First-principles data

* NbInO3 (space group Fd-3m, #227): hybrid DFT (HSE06) cell volume V 1178 Å³, number of atoms in the cell 80
* Ga3NP2 (space group C222, #21): PET-OMAD-S+D3(BJ) (machine-learned potential) conventional cell volume 392.9 Å³, number of atoms in the cell 24
* GeO2 (space group P43212, #96): PET-MAD-S 1.6 (machine-learned potential) volume of the unit cell 176.4 Å³, number of formula units Z 4
* AlAuTi (space group Cmcm, #63): hybrid DFT (HSE06) unit cell volume 194.3 Å³, number of formula units Z 4
* CuAg2Ir6Co3 (space group Pm, #6): DFT-PBEsol unit cell volume (12 atoms) 160.4 Å³
* Al2AgTi (space group P4/mmm, #123): PW91 volume of the unit cell 65.59 Å³, number of formula units Z 1, volume per atom 16.40 Å³
* MgCdSSe (space group P3m1, #156): r²SCAN+rVV10 volume of the conventional unit cell 305.8 Å³, number of formula units Z 3
* VGe2Sb (space group R3m, #160): DFT-PBE unit cell volume (hexagonal axes) 244.3 Å³, number of atoms in the cell 12
* Al4P3N (space group Pm-3m, #221): DFT (r2SCAN) cell volume V 114.4 Å³, number of atoms in the cell 8
* orthorhombic YFeO3 (space group Pnma): DFT (r2SCAN) cell volume V 224.2 Å³, number of atoms in the cell 20
* Bi3Sn2In2 (space group Cmmm, #65): r²SCAN+rVV10 volume of the unit cell 414.3 Å³, number of formula units Z 2, volume per atom 29.59 Å³
* HgAg2SiOTe3 (space group Cm, #8): DFT-PBEsol cell volume 438.2 Å³, number of atoms in the cell 16
* hexagonal-diamond Ge (space group P63/mmc, #194): SevenNet-0 (machine-learned potential) unit cell volume 95.26 Å³, number of atoms in the cell 4
* Ba2RuH6 (space group Fm-3m): DFT (r2SCAN) unit cell volume 518.1 Å³, number of formula units Z 4, volume per atom 14.39 Å³
* CsC4O3N2H4I (space group P-1, #2): DFT (r2SCAN) unit-cell volume 474.6 Å³, number of atoms in the cell 30
* VO4 (space group C2/c, #15): r²SCAN+D3(BJ) unit-cell volume (40 atoms) 460.7 Å³